Calculated properties

formula	space group	theory	r2SCAN band gap without spin-orbit coupling [eV]
Cs4Rb2Zn2O5	Cm	DFT (r2SCAN)	2.17